- CaHfB2O6 (R-3): r2SCAN meta-GGA static dielectric constant 10.7
- Cr3Mg2YS8 (R-3m): r2SCAN and HSE06 static dielectric constant 10.4
- Cd2Be2S3Se (R3m), -1.5% uniaxial strain along [1-100]: GGA-PBEsol static dielectric constant 9.3
- Li2BaSnTe2Se2 (Fmm2): r2SCAN meta-GGA static dielectric constant 11.0
- BeAg2GeS4 (I-4), +2.25% shear strain between [110] and [001]: r2SCAN meta-GGA static dielectric constant 9.1
- SiO2 (Cm): r2SCAN meta-GGA static dielectric constant 3.1 [expt.: SiO2 (amorphous): static permittivity = 3.9 (298 K)]
- AsSF (P21/m): r2SCAN and r2SCAN+rVV10 static dielectric constant 6.5
- In2Na2OSe3 (C2), on the lattice of Na2Ga2OSe3: GGA-PBEsol (remark: doubtful) static dielectric constant 9.8
- Ag3SO4F (P-43m): r2SCAN+D4 static dielectric constant 8.4
- alpha-BeH2: r2SCAN meta-GGA static dielectric constant 4.4
- R-Nb2O5: r2SCAN meta-GGA static dielectric constant 21.7 [expt.: Nb2O5 (amorphous): static permittivity = 40]
- LaTlO3 (P63cm): r2SCAN meta-GGA static dielectric constant 15.7
- Ca2NH (Fd-3m): r2SCAN meta-GGA static dielectric constant 15.6
- Ga2Si2S3O3 (P1), on the lattice of Al2Si2S3O3: r2SCAN meta-GGA static dielectric constant 11.7
- V2Ca2O7 (P-1): r2SCAN meta-GGA static dielectric constant 13.6
- ordered SnSe0.25S0.75 (Pm): r2SCAN and r2SCAN+rVV10 static dielectric constant 28.6